Crystal, Space group, System, Method, σ_abs at the first C K-edge XAS peak (FCH) [Mb]
ordered CrMn2Ge0.5Si0.5C, Amm2, "element: C, hole: whole", "r²SCAN, with a whole hole", 2.410